Ba2Pd [No. 141] by r²SCAN => shortest Ba–Pd distance 3.17 angstrom
Cu2FeTi3S8 [R-3m] by r²SCAN => shortest Cu–S distance 2.24 angstrom, shortest Ti–S distance 2.43 angstrom, shortest Fe–S distance 2.45 angstrom
MnTeSe4 [No. 10] by r2SCAN+rVV10 => shortest Mn–Se distance 2.53 angstrom, shortest Te–Se distance 2.77 angstrom
In3SbTe6 [No. 11] by r2SCAN+rVV10 => shortest In–Te distance 2.78 angstrom, shortest Sb–Te distance 2.90 angstrom
YBC [No. 12] by r²SCAN => shortest B–C distance 1.43 angstrom, shortest Y–C distance 2.39 angstrom
CaGa2Te4 [No. 97] by r2SCAN+rVV10 => shortest Ga–Te distance 2.63 angstrom, shortest Ca–Te distance 3.40 angstrom
Sc5FeCu4 [P4/mmm] by r²SCAN => shortest Sc–Fe distance 2.79 angstrom, shortest Sc–Cu distance 2.80 angstrom
ordered Ba3In0.5Ga0.5 [No. 139] by r²SCAN => shortest Ba–Ga distance 3.58 angstrom, shortest Ba–In distance 3.58 angstrom, shortest Ba–Ba bond length 3.95 angstrom
Cu2Au7 [No. 162] by r²SCAN => shortest Cu–Au distance 2.74 angstrom, shortest Au–Au bond length 2.78 angstrom
monoclinic CeNbO4 by r2SCAN+U => shortest Nb–O distance 1.85 angstrom, shortest Ce–O distance 2.43 angstrom
CsLiMnS2 [No. 119] by r²SCAN => shortest Li–S distance 2.43 angstrom, shortest Mn–S distance 2.43 angstrom, shortest Cs–S distance 3.68 angstrom
WPdAu [No. 129] by r²SCAN => shortest W–Pd distance 2.72 angstrom, shortest Au–Au bond length 2.76 angstrom
CaPt2Si4 [No. 62] by r²SCAN => shortest Pt–Si distance 2.44 angstrom, shortest Ca–Si distance 2.90 angstrom
V5Mn [No. 65] by r²SCAN => shortest V–V bond length 2.55 angstrom, shortest V–Mn distance 2.56 angstrom
Na3SmTb2S6 [No. 12] by r²SCAN => shortest Tb–S distance 2.76 angstrom, shortest Sm–S distance 2.80 angstrom, shortest Na–S distance 2.90 angstrom
SmCo3P2 [Pmmn] by r²SCAN => shortest Co–P distance 2.15 angstrom, shortest Sm–P distance 2.83 angstrom